First-principles data

r²SCAN+U run on Ba2CrO4 (space group P21/c) finished: hole effective mass along the a axis = 4.1 mₑ, b-axis hole mass mh,b = 6.6 mₑ, out-of-plane hole effective mass (⊥ ab) = 10 mₑ
r²SCAN+rVV10 run on C10H18Cl2CoN6 (space group P-1) finished: hole mass 4° off the a-axis = 15 mₑ, hole effective mass mh* at 11° from the b* axis = 37 mₑ
r²SCAN run on RbSrCuF6 (space group Imma) finished: c-axis hole effective mass = 7.8 mₑ, b-axis hole mass mh,b = 12 mₑ
r²SCAN run on Ho4GaSbS9 (space group Aea2) finished: hole effective mass along the a axis = 1.4 mₑ, b-axis hole mass mh,b = 2.4 mₑ, c-axis hole effective mass = 5.6 mₑ
r²SCAN run on CaZnSnF6 (space group P312) finished: in-plane (ab) hole effective mass = 1.4 mₑ, c-axis hole effective mass = 1.4 mₑ
r²SCAN run on BiGa2AlO6 (space group C2/c) finished: b-axis hole mass mh,b = 1.1 mₑ, out-of-plane hole effective mass (⊥ ab) = 1.2 mₑ, hole effective mass along the a axis = 8.2 mₑ
r²SCAN run on SrP2O6 (space group P-1) finished: hole effective mass mh* at 19° from [010] = 2.8 mₑ, hole effective mass at 14° from the normal to the ab plane = 5.6 mₑ, hole mass 20° off the bc-plane normal = 16 mₑ
r²SCAN run on ZnGaON (space group Pmc21) finished: b-axis hole mass mh,b = 0.77 mₑ, c-axis hole effective mass = 1.9 mₑ, hole effective mass along the a axis = 3.5 mₑ
r²SCAN run on KLiSiAs2 (space group C2/m) finished: b-axis hole mass mh,b = 0.27 mₑ, hole effective mass along the a axis = 1.1 mₑ
r²SCAN+rVV10 run on C16H2Br2F10N4 (space group P-1) finished: hole mass 5° off the a-axis = 1.1 mₑ, hole effective mass mh* at 5° from the b* axis = 8.2 mₑ
r²SCAN+rVV10 run on C28H20N6 (space group P-1) finished: hole mass 8° off [01−1] = 2.4 mₑ, hole mass 9° off the a-axis = 3.5 mₑ, hole mass 20° off [1−1−1] = 47 mₑ
r²SCAN run on La2PN (space group P2/c) finished: hole mass 3° off the a-axis = 0.48 mₑ, hole effective mass at 3° from the normal to the ab plane = 0.58 mₑ, b-axis hole mass mh,b = 0.75 mₑ
r²SCAN+rVV10 run on C13H11NO5 (space group P-1) finished: hole effective mass along the a axis = 2.5 mₑ, b-axis hole mass mh,b = 6.5 mₑ
r²SCAN+rVV10 run on Tl3CeBr2Cl6 (space group P2/m) finished: b-axis hole mass mh,b = 1.6 mₑ, hole effective mass along the a axis = 2.3 mₑ
r²SCAN run on K4BaF6 (space group R-3c) finished: in-plane (ab) hole effective mass = 8.9 mₑ, c-axis hole effective mass = 8.7 mₑ
r²SCAN run on BaCu2SnS4 (space group P3121) finished: in-plane (ab) hole effective mass = 0.90 mₑ, c-axis hole effective mass = 3.4 mₑ